Calculated properties

When tetragonal CsInCl3 [I4/m, #87] is calculated with r2SCAN+D4, the cell volume V is 3185 Å³ and the number of formula units Z is 20.
When cubic Na2O [Fm-3m, #225] is calculated with rVV10, the cell volume V (Z = 4) is 171.1 Å³ and the volume per atom is 14.26 Å³.
When rhombohedral LiSr3SbO6 [R-3c, #167] is calculated with r²SCAN, the cell volume V (hexagonal axes) is 929.3 Å³ and the number of atoms in the cell is 66.
When orthorhombic Ba2Cd6BiSb [Amm2, #38] is calculated with r²SCAN, the cell volume V (Z = 2) is 596.9 Å³ and the volume per atom is 29.85 Å³.
When K2AcUSe4 [P2/m] is calculated with r2SCAN+rVV10, the cell volume V is 257.5 Å³ and the number of formula units Z is 1.
We ran GFN1-xTB (tight binding) on Al4As3P [Pm] and found that its cell volume V (8 atoms) is 172.2 Å³ and its volume per atom is 21.53 Å³.
When rhombohedral BiFeO3 [R3c] is calculated with HSE06, the cell volume V (hexagonal axes, 30 atoms) is 376.8 Å³.
We ran PBEsol on WC [Fm-3m] and found that its cell volume V is 82.07 Å³ and its number of formula units Z is 4.
When cubic Sn4Ge3C [P-43m, #215] is calculated with PET-OMAD-S (machine-learned potential), the cell volume V (Z = 1) is 199.1 Å³ and the volume per atom is 24.89 Å³.
When tetragonal Ta4W [I4/m, #87] is calculated with PBEsol, the cell volume V (10 atoms) is 172.2 Å³.
We ran PBEsol on rhombohedral La2AgAu [R3m, #160] and found that its cell volume V (hexagonal axes, 12 atoms) is 351.4 Å³.
We ran r²SCAN on 2H-MoTe2 [P63/mmc] and found that its cell volume V (Z = 2) is 162.0 Å³ and its volume per atom is 27.00 Å³.
When hexagonal Cu3Al [P63/mmc, #194] is calculated with PET-OMat-S (machine-learned potential), the cell volume V is 98.96 Å³ and the number of atoms in the cell is 8.
When Au6Pd [P4/mmm] is calculated with r²SCAN, the cell volume V is 129.1 Å³, the number of formula units Z is 1 and the volume per atom is 18.45 Å³.
When monoclinic Ag4SrPbO4 [C2, #5] is calculated with AM05, the cell volume V (Z = 2) is 356.0 Å³.
We ran PET-MAD-S 1.6 (machine-learned potential) on orthorhombic InGaAlSb3 [Imm2, #44] and found that its cell volume V (12 atoms) is 372.9 Å³.
When orthorhombic LiYPaSe4 [Imma, #74] is calculated with r2SCAN+rVV10, the cell volume V (28 atoms) is 798.6 Å³ and the volume per atom is 28.52 Å³.
When orthorhombic Rb2Ni3Te4 [Fmmm, #69] is calculated with r2SCAN+rVV10, the cell volume V (Z = 4) is 1024 Å³.
We ran r2SCAN+rVV10 on tetragonal Ti2As [P4/nmm, #129] and found that its cell volume V (6 atoms) is 94.41 Å³.
When tetragonal Pd5HgAs [P4/mmm, #123] is calculated with r²SCAN, the cell volume V (Z = 1) is 114.2 Å³.
When monoclinic Cs4AuLiAs2 [C2/m, #12] is calculated with PBEsol+D3(BJ), the cell volume V is 508.5 Å³, the number of formula units Z is 2 and the volume per atom is 31.78 Å³.
We ran r2SCAN+U on monoclinic Li2CoO3 [C2/c, #15] and found that its cell volume V is 382.1 Å³, its number of atoms in the cell is 48 and its volume per atom is 7.960 Å³.
We ran PBEsol on monoclinic NaSr2AcTe2Se2 [P2/m, #10] and found that its cell volume V (Z = 1) is 260.7 Å³.
We ran PBE on tetragonal YScInN3 [I4mm, #107] and found that its cell volume V (12 atoms) is 158.5 Å³.